optB86b-vdW gives trigonal MgGa2S4 (magnesium gallium sulfide) (P-3m1, #164) a calculated band gap E_g of 1.1 eV.
HSE06 predicts that tetragonal Ba6ZnSn3Nb2O18 (I4/mmm, #139) has a calculated band gap E_g of 3.5 eV.
HSE06 predicts that monoclinic Hg2Zn2(SO4)3 (Cc, #9) has a calculated band gap E_g of 3.9 eV.
HSE06 predicts that NaMgF3 (Pm-3m) has a calculated band gap E_g of 8.4 eV.
r²SCAN predicts that triclinic KAu(BrO3)4 (P1, #1) has a calculated band gap E_g of 2.6 eV.
r²SCAN gives hexagonal YGa2 (P6/mmm, #191) a calculated band gap E_g of 0.0 eV. As measured, YGa2 (P6/mmm) has a band gap of 0 eV (C32, a metal, no gap).
r²SCAN predicts that rhombohedral KAuCd4As2 (R-3m, #166) has a calculated band gap E_g of 0.0 eV.
r²SCAN predicts that Ni2AuSn4 (R-3m) has a calculated band gap E_g of 0.0 eV.
r²SCAN gives BaHgTiSe4 (Ama2) a calculated band gap E_g of 2.1 eV.
DD-r2SCANH with spin-orbit coupling gives orthorhombic BaCu2S2 a calculated band gap E_g of 2.1 eV. In experiments on it, the band gap is 2.3 eV (α).
r2SCAN+D4 gives monoclinic As2O3 (arsenious oxide) (P21, #4) a calculated band gap E_g of 3.9 eV. In the lab, As2O3 (monoclinic, P21/c) shows a band gap of 4.0 eV.
an optimally tuned hybrid with spin-orbit coupling gives rhombohedral PbPo(BO3)2 (R-3, #148) a calculated band gap E_g of 3.6 eV.
PBE predicts that hexagonal ZrNi2S (P63/mmc, #194) has a calculated band gap E_g of 0.0 eV.
HSE06 gives RbScS2 (R-3m) a calculated band gap E_g of 2.8 eV.
LAK gives rhombohedral Cs6OI4 (R-3c, #167) a calculated band gap E_g of 2.3 eV.
r²SCAN gives hexagonal ZrCuGa (P63/mmc, #194) a calculated band gap E_g of 0.0 eV.
HSE06 predicts that monoclinic dibarium titanate has a calculated band gap E_g of 5.8 eV.
r²SCAN gives MgMn2MoO6 (R3) a calculated band gap E_g of 0.9 eV.
HSE06@PBE gives T2-MgAl2C2 (uniaxial [11-20] strain of -3%) a calculated band gap E_g of 2.4 eV.
HSE06 gives monoclinic AsOI (P21, #4) a calculated band gap E_g of 1.9 eV.
HSE06 predicts that rhombohedral Rb3Au3P2 (R-3m, #166) has a calculated band gap E_g of 1.8 eV.
r²SCAN gives cubic Na3VSe4 (I-43m, #217) a calculated band gap E_g of 0.9 eV.
HSE06 predicts that rhombohedral CsBrO3 (caesium bromate) (R3m, #160) has a calculated band gap E_g of 5.6 eV.
r2SCAN+rVV10 gives trigonal Sr3C6Se2Cl2 (P-3m1, #164) a calculated band gap E_g of 0.0 eV.